Computed values

| Formula | Space group | Method | Result |
|---|---|---|---|
| Mg5STe4 | I-4m2 | PET-OMAD-S (machine-learned potential) | lowest zone-center optical phonon frequency (negative if imaginary) 37.22 cm⁻¹; average linear CTE at 300 K 2.825 10⁻⁶/K; Grüneisen parameter at 300 K 0.255; heat capacity Cp at 300 K 232.9 J/(mol K); absolute entropy at 298.15 K 374.6 J/(mol K) |
| FeCrP2 | Pmc21, #26 | r²SCAN | energy above the hull (EAH) 40 meV atom⁻¹; cohesive energy (E_coh) 4.20 eV atom⁻¹; DOS(EF) 0.14 per eV per atom; bare Sommerfeld coefficient 1.32 mJ/(mol K²); mass per unit volume 5.87 g/cm^3 |
| CoFe2Ti | F-43m, #216 | r²SCAN | energy above the hull (EAH) 40 meV atom⁻¹; cohesive energy (E_coh) 4.90 eV atom⁻¹; DOS(EF) 0.47 per eV per atom; bare Sommerfeld coefficient 4.40 mJ/(mol K²); mass per unit volume 7.39 g/cm^3 |
| VCoAs | Pnma | PBEsol+DMFT | electronic specific-heat coefficient γ 16.536 mJ/(mol K²) |